At the r²SCAN level, a neutral Mg vacancy in Ag4Mg8ZnAl3Te16 in P1 shows a net moment change per monovacancy (ΔM_vac) of 0.00 Bohr magnetons.